- K3UO4 (space group P2/c, no. 13): r2SCAN+U mean Bader charge (K) 0.82 e, mean Bader charge (U) 2.72 e, mean Bader charge (O) -1.30 e
- YMgPdPt (space group F-43m): DFT (r2SCAN) mean Bader charge (Y) 1.74 e, mean Bader charge (Mg) 1.57 e, mean Bader charge (Pd) -1.29 e, mean Bader charge (Pt) -2.02 e
- TlTaSBr4 (space group C2, no. 5): r2SCAN+rVV10 mean Bader charge (Tl) 0.76 e, mean Bader charge (Ta) 2.21 e, mean Bader charge (S) -0.81 e, mean Bader charge (Br) -0.54 e
- CaMg4In2 (space group P42/mnm): DFT (r2SCAN) mean Bader charge (Ca) 1.39 e, mean Bader charge (Mg) 1.14 e, mean Bader charge (In) -2.98 e
- YFe2Al3 (space group Cmcm): DFT (r2SCAN) mean Bader charge (Y) 1.59 e, mean Bader charge (Fe) -1.97 e, mean Bader charge (Al) 0.78 e
- KV5Te8 (space group C2/m, no. 12): r2SCAN+rVV10 mean Bader charge (K) 0.82 e, mean Bader charge (V) 1.15 e, mean Bader charge (Te) -0.82 e
- PbNpOsO6 (space group P-31c, no. 163): r2SCAN+U mean Bader charge (Pb) 1.53 e, mean Bader charge (Np) 2.67 e, mean Bader charge (Os) 2.32 e, mean Bader charge (O) -1.09 e
- Sc6FeAs2 (space group P-62m, no. 189): DFT (r2SCAN) mean Bader charge (Sc) 1.28 e, mean Bader charge (Fe) -3.39 e, mean Bader charge (As) -2.15 e
- KCuZrTe2S (space group Cmcm, no. 63): r2SCAN+rVV10 mean Bader charge (K) 0.80 e, mean Bader charge (Cu) 0.31 e, mean Bader charge (Zr) 1.90 e, mean Bader charge (Te) -0.93 e, mean Bader charge (S) -1.16 e
- ordered CaNi2Sb0.5As1.5 (space group P-4m2, no. 115): DFT (r2SCAN) mean Bader charge (Ca) 1.41 e, mean Bader charge (Ni) -0.19 e, mean Bader charge (Sb) -0.02 e, mean Bader charge (As) -0.68 e
- YCuZnGa2 (space group I-4m2, no. 119): DFT (r2SCAN) mean Bader charge (Y) 1.69 e, mean Bader charge (Cu) -0.42 e, mean Bader charge (Zn) -0.17 e, mean Bader charge (Ga) -0.55 e
- C12H14N4NiO6 (space group P-1): r2SCAN+rVV10 mean Bader charge (Ni) 1.34 e, mean Bader charge (C) 0.66 e, mean Bader charge (O) -1.25 e, mean Bader charge (N) -1.28 e, mean Bader charge (H) 0.24 e
- La8Bi5Se (space group I-4, no. 82): r2SCAN+rVV10 mean Bader charge (La) 1.25 e, mean Bader charge (Bi) -1.69 e, mean Bader charge (Se) -1.54 e
- Cs2PbBr6 (space group Fm-3m, no. 225): r2SCAN+rVV10 mean Bader charge (Cs) 0.86 e, mean Bader charge (Pb) 1.44 e, mean Bader charge (Br) -0.53 e
- Ce2N2S (space group P-3m1): DFT (r2SCAN) mean Bader charge (Ce) 2.04 e, mean Bader charge (N) -1.45 e, mean Bader charge (S) -1.19 e
- Sr2YWO6 (space group P21/c): r2SCAN+U mean Bader charge (Sr) 1.62 e, mean Bader charge (Y) 2.20 e, mean Bader charge (W) 2.87 e, mean Bader charge (O) -1.38 e
- SrAs2O4 (space group C2): r2SCAN+rVV10 mean Bader charge (Sr) 1.67 e, mean Bader charge (As) 1.75 e, mean Bader charge (O) -1.29 e
- NdMnGe (space group P4/nmm, no. 129): DFT (r2SCAN) mean Bader charge (Nd) 1.21 e, mean Bader charge (Mn) 0.42 e, mean Bader charge (Ge) -1.63 e
- Ho3NTe3 (space group P21/c): r2SCAN+rVV10 mean Bader charge (Ho) 1.84 e, mean Bader charge (N) -1.80 e, mean Bader charge (Te) -1.24 e
- Sr2CaNi7B2 (space group R-3m, no. 166): DFT (r2SCAN) mean Bader charge (Sr) 1.18 e, mean Bader charge (Ca) 1.33 e, mean Bader charge (Ni) -0.43 e, mean Bader charge (B) -0.32 e
- α-Cd3P2 (space group P42/nmc): DFT (r2SCAN) mean Bader charge (Cd) 0.64 e, mean Bader charge (P) -0.96 e
- EuAg5In (space group Pnma, no. 62): DFT (r2SCAN) mean Bader charge (Eu) 1.36 e, mean Bader charge (Ag) -0.30 e, mean Bader charge (In) 0.14 e
- Mn3FeSe6 (space group R3, no. 146): DFT (r2SCAN) mean Bader charge (Mn) 1.18 e, mean Bader charge (Fe) 1.11 e, mean Bader charge (Se) -0.77 e
- RbNpH2Br8 (space group P-1): r2SCAN+rVV10 mean Bader charge (Rb) 0.88 e, mean Bader charge (Np) 2.14 e, mean Bader charge (H) 0.19 e, mean Bader charge (Br) -0.42 e